Simulation summary

Task: estimate the r2SCAN+SOC result for hole carriers in cesium beryllium phosphate (CsBePO$_4$) [Pnma].
Answer: maximum S²σ/τ at room temperature 13 ×10¹⁰ W/(m K² s), maximum S²σ/τ at 600 K 21 ×10¹⁰ W/(m K² s) and maximum S²σ/τ at 900 K 26 ×10¹⁰ W/(m K² s)